DFT results

HSE06 with spin–orbit coupling run on BaMg4Si3 [P4/mmm], holes finished: Seebeck coefficient at 600 K (doping 1e+18 per cm³) = 44 μV/K, Seebeck coefficient at 600 K (doping 1e+19 per cm³) = 45 μV/K, Seebeck coefficient at 600 K (doping 1e+20 per cm³) = 59 μV/K, Seebeck coefficient at 600 K (doping 1e+21 per cm³) = 81 μV/K
r2SCAN with spin–orbit coupling run on LuBiO3 [R3c], electrons finished: Seebeck coefficient at 600 K (doping 1e+18 per cm³) = -656 μV/K, Seebeck coefficient at 600 K (doping 1e+19 per cm³) = -459 μV/K, Seebeck coefficient at 600 K (doping 1e+20 per cm³) = -266 μV/K, Seebeck coefficient at 600 K (doping 1e+21 per cm³) = -100 μV/K
r2SCAN with spin–orbit coupling run on monoclinic ordered Ba0.5Sr0.5Hf0.5Zr0.5O3 [P21], valence-band holes finished: Seebeck coefficient at 600 K (doping 1e+18 per cm³) = 840 μV/K, Seebeck coefficient at 600 K (doping 1e+19 per cm³) = 642 μV/K, Seebeck coefficient at 600 K (doping 1e+20 per cm³) = 443 μV/K, Seebeck coefficient at 600 K (doping 1e+21 per cm³) = 246 μV/K
HSE06 with spin–orbit coupling run on tetragonal Al2GeTe4 [I-4], valence-band holes finished: Seebeck coefficient at 600 K (doping 1e+18 per cm³) = 649 μV/K, Seebeck coefficient at 600 K (doping 1e+19 per cm³) = 452 μV/K, Seebeck coefficient at 600 K (doping 1e+20 per cm³) = 255 μV/K, Seebeck coefficient at 600 K (doping 1e+21 per cm³) = 75 μV/K
HSE06 with spin–orbit coupling run on monoclinic BaAu2(SO4)4 [C2/m], electron carriers (remark: The electrons are so heavy that they may hop rather than move in bands, which the calculation assumes) finished: Seebeck coefficient at 600 K (doping 1e+18 per cm³) = -789 μV/K, Seebeck coefficient at 600 K (doping 1e+19 per cm³) = -591 μV/K, Seebeck coefficient at 600 K (doping 1e+20 per cm³) = -392 μV/K, Seebeck coefficient at 600 K (doping 1e+21 per cm³) = -192 μV/K
HSE06 with spin–orbit coupling run on orthorhombic CaMgGe [Pnma], electron carriers finished: Seebeck coefficient at 600 K (doping 1e+19 per cm³) = -327 μV/K, Seebeck coefficient at 600 K (doping 1e+20 per cm³) = -229 μV/K, Seebeck coefficient at 600 K (doping 1e+21 per cm³) = -93 μV/K
r2SCAN with spin–orbit coupling run on monoclinic Ba3Ca2Si2N6 [C2/c], electron carriers finished: Seebeck coefficient at 600 K (doping 1e+18 per cm³) = -521 μV/K, Seebeck coefficient at 600 K (doping 1e+19 per cm³) = -325 μV/K, Seebeck coefficient at 600 K (doping 1e+20 per cm³) = -145 μV/K
r2SCAN with spin–orbit coupling run on triclinic Y6PdBr10 [P-1], electron carriers (remark: The undoped crystal's own electrons and holes change the coefficient by 10 μV/K or more up to 10¹⁹ per cm³ at 600 K and up to 10²⁰ at 900 K, and the second set's often at heavier doping and lower temperature too. Those values hang on the gap, and on giving electrons and holes the same relaxation time. r2SCAN usually makes a gap too narrow. HSE06 gives these bands a gap of 0.72 eV) finished: Seebeck coefficient at 600 K (doping 1e+18 per cm³) = -322 μV/K, Seebeck coefficient at 600 K (doping 1e+19 per cm³) = -419 μV/K, Seebeck coefficient at 600 K (doping 1e+20 per cm³) = -248 μV/K, Seebeck coefficient at 600 K (doping 1e+21 per cm³) = -83 μV/K
r2SCAN with spin–orbit coupling run on tetragonal LuBi2O4Cl [P4/mmm], electron carriers finished: Seebeck coefficient at 600 K (doping 1e+18 per cm³) = -438 μV/K, Seebeck coefficient at 600 K (doping 1e+19 per cm³) = -245 μV/K, Seebeck coefficient at 600 K (doping 1e+20 per cm³) = -90 μV/K
r2SCAN with spin–orbit coupling run on rhombohedral Sc3GaO6 [R-3], valence-band holes finished: Seebeck coefficient at 600 K (doping 1e+18 per cm³) = 816 μV/K, Seebeck coefficient at 600 K (doping 1e+19 per cm³) = 617 μV/K, Seebeck coefficient at 600 K (doping 1e+20 per cm³) = 419 μV/K, Seebeck coefficient at 600 K (doping 1e+21 per cm³) = 225 μV/K
r2SCAN with spin–orbit coupling run on orthorhombic BaSrMgAs2 [Cmc21], valence-band holes finished: Seebeck coefficient at 600 K (doping 1e+18 per cm³) = 585 μV/K, Seebeck coefficient at 600 K (doping 1e+19 per cm³) = 390 μV/K, Seebeck coefficient at 600 K (doping 1e+20 per cm³) = 213 μV/K, Seebeck coefficient at 600 K (doping 1e+21 per cm³) = 79 μV/K
HSE06 with spin–orbit coupling run on Cu2ZnSnSeS3 [P1], holes finished: Seebeck coefficient at 600 K (doping 1e+18 per cm³) = 660 μV/K, Seebeck coefficient at 600 K (doping 1e+19 per cm³) = 463 μV/K, Seebeck coefficient at 600 K (doping 1e+20 per cm³) = 274 μV/K, Seebeck coefficient at 600 K (doping 1e+21 per cm³) = 116 μV/K